| compound | symmetry | case | method | remark | result |
|---|---|---|---|---|---|
| V4WFe | P4/mmm | - | r2SCAN | - | magnetic moment 0.0 Bohr magnetons per atom |
| Ca3InP3 | Pnma | electrons | HSE06+SOC | - | Seebeck coefficient S at T = 600 K and doping concentration 1e+18 cm⁻³ -516 uV/K; Seebeck coefficient S at T = 600 K and doping concentration 1e+19 cm⁻³ -321 uV/K; Seebeck coefficient S at T = 600 K and doping concentration 1e+20 cm⁻³ -145 uV/K; Seebeck coefficient S at T = 600 K and doping concentration 1e+21 cm⁻³ -32 uV/K |
| tetragonal Ti$_8$AlC$_4$ | I4/m | - | r2SCAN+DMFT at 600 K with a fixed double counting | - | proportion of states on the magnetic ions at the poorer edge of the DMFT band gap, defined as 0 if the gap is absent or set by a broad band 0.00 % |
| hexagonal SrCuZn | P$\bar{6}$m2 | - | r2SCAN | - | Sr 4d PDOS at E$_F$ (states/eV/Sr atom) 0.66; Cu 3d PDOS at E$_F$ (states/eV/Cu atom) 0.067; Zn 3d PDOS at E$_F$ (states/eV/Zn atom) 0.005 |
| trigonal Sn$_3$GeS$_2$Se$_6$ | P3m1 | (0001) biaxial strain, ε = -0.8% | r2SCAN+D3(BJ) | - | volume 24 Å³/atom |
| Y3Co2Al7 | R-3m | - | r2SCAN | - | volume 18 Å³/atom |
| triclinic Nb$_2$S$_9$ | P$\bar{1}$ | point defect $\mathrm{Cl_{S}}$, Wyckoff position 2i (0.4, 0.09, 0.21), at the chemical potential limit that most favours the defect | r2SCAN+rVV10 with HSE06 band edges | - | ΔE$_f$(q = +1) with the Fermi energy at the VBM 0.66 eV; ΔE$_f$(q = 0) with the Fermi energy at the VBM 0.51 eV; ΔE$_f$(q = -1) with the Fermi energy at the VBM 1.20 eV |
| chalcopyrite zinc germanium arsenide | - | point defect $\mathrm{O_{As}}$ | r2SCAN with HSE06 band edges | - | number of unpaired electrons in the 0 charge state 1; number of unpaired electrons in the -1 charge state 0.00 |
| trigonal CaCuSn | P31m | - | r2SCAN | - | cell length a 7.415 angstrom; unit cell dimension c 4.098 angstrom |
| monoclinic Cu$_2$Ga$_2$Se$_3$S | C2 | - | r2SCAN's bands fitted to HSE06's (with spin-orbit coupling) | - | E$_g$ of the adopted band structure in HSE06 with spin-orbit interaction 1.52 eV |
| orthorhombic Sn$_2$SeS | Pmn2$_1$ | valence-band holes | r2SCAN+SOC | The undoped crystal's own electrons and holes change the coefficient by 10 μV/K or more up to 10¹⁸ per cm³ at 900 K, and the second set's often at heavier doping and lower temperature too. Those values hang on the gap, and on giving electrons and holes the same relaxation time. r2SCAN usually makes a gap too narrow. HSE06 gives these bands a gap of 1.01 eV | Seebeck coefficient S at T = 900 K and doping concentration 1e+18 cm⁻³ 388 uV/K; Seebeck coefficient S at T = 900 K and doping concentration 1e+19 cm⁻³ 422 uV/K; Seebeck coefficient S at T = 900 K and doping concentration 1e+20 cm⁻³ 232 uV/K; Seebeck coefficient S at T = 900 K and doping concentration 1e+21 cm⁻³ 88 uV/K |
| tetragonal La$_3$MnPd$_{12}$ | P4/mmm | - | r2SCAN | - | density of states at the Fermi level 0.43 per eV per atom |
| orthorhombic Mg$_3$Ag$_2$Ga$_3$ | Cmcm | - | r2SCAN | - | plasma energy ħω_p 5.44 eV; √⟨v_F²⟩ 8.17 ×10⁵ m/s; resistivity–mean free path product (ρλ) 14.6 ×10⁻¹⁶ Ω m²; minimum unscreened plasma frequency 5.02 eV; largest principal plasma frequency 6.08 eV; resistivity–mean free path product along the best axis 12.6 ×10⁻¹⁶ Ω m² |
| tetragonal SrIrFeB$_2$ | I$\bar{4}$m2 | - | r2SCAN | - | volume 15 Å³/atom |
| PtIr2Cu | P4/mmm | - | PBEsol | - | electrical resistivity at 300 K 8 μΩ·cm |
| tetragonal Ba$_3$Pd$_2$O$_7$ | I4/mmm | - | r2SCAN | metallic, and in good metals electrons carry most of the heat | bulk modulus divided by modulus of rigidity 2.03; longitudinal acoustic velocity 5.28 km/s; shear wave velocity 2.88 km/s; average speed of sound 3.21 km/s; Debye temperature T$_D$ 391 K; minimal lattice thermal conductivity (k$_{min}$) 1.0 W m-1 K-1 |